Simulation summary

crystal & space group & system & functional & adsorption energy E$_{ads}$ of CO on a surface metal or metalloid cation [eV] \\
\hline
CuVO2 & C2/m & (001) surface, on: cation & r2SCAN+U & -1.67 \\